Task: estimate the r2SCAN result for Th2CoNiSi4 (Amm2).
Answer: mean Bader charge (Th) 1.75 e, mean Bader charge (Co) -0.86 e, mean Bader charge (Ni) -0.84 e and mean Bader charge (Si) -0.45 e

Q: What does r2SCAN+rVV10 give for calcium monofluoride (P4/nmm)?
A: The mean Bader charge (F) is -0.89 e.

Q: What does r2SCAN+rVV10 give for C17H14CuN5S (P-1)?
A: The mean Bader charge (Cu) is 0.74 e, the mean Bader charge (C) is 0.28 e, the mean Bader charge (N) is -1.34 e, the mean Bader charge (H) is 0.08 e and the mean Bader charge (S) is 0.08 e.

Q: What does r2SCAN give for La6Mg23C (Fm-3m)?
A: The mean Bader charge (La) is 1.12 e and the mean Bader charge (C) is -2.06 e.

Task: estimate the r2SCAN result for cubic rubidium perchlorate (F-43m).
Answer: mean Bader charge (Rb) 0.93 e, mean Bader charge (Cl) 3.28 e and mean Bader charge (O) -1.05 e

Q: What does r2SCAN give for Rh4Ga21 (Cmce)?
A: The mean Bader charge (Rh) is -1.00 e and the mean Bader charge (Ga) is 0.19 e.

Q: What does r2SCAN+U+rVV10 give for Rb3VBr6 (P21/c)?
A: The mean Bader charge (Rb) is 0.85 e, the mean Bader charge (V) is 1.67 e and the mean Bader charge (Br) is -0.70 e.

Task: estimate the r2SCAN+rVV10 result for Na2PrSmSe4 (P2/m).
Answer: mean Bader charge (Na) 0.86 e, mean Bader charge (Pr) 1.88 e, mean Bader charge (Sm) 1.88 e and mean Bader charge (Se) -1.37 e

Q: What does r2SCAN give for SrYSi3 (Cmcm)?
A: The mean Bader charge (Sr) is 1.20 e, the mean Bader charge (Y) is 1.63 e and the mean Bader charge (Si) is -0.94 e.

Task: estimate the r2SCAN+rVV10 result for C23H12OS2 (C2).
Answer: mean Bader charge (C) -0.01 e, mean Bader charge (H) 0.08 e, mean Bader charge (O) -1.18 e and mean Bader charge (S) 0.25 e

Q: What does r2SCAN give for Sc2NbCo5B2 (P4/mbm)?
A: The mean Bader charge (Sc) is 1.56 e, the mean Bader charge (Nb) is 0.92 e, the mean Bader charge (Co) is -0.58 e and the mean Bader charge (B) is -0.59 e.

Q: What does r2SCAN give for Sc2Te (Pnma)?
A: The mean Bader charge (Sc) is 0.95 e and the mean Bader charge (Te) is -1.81 e.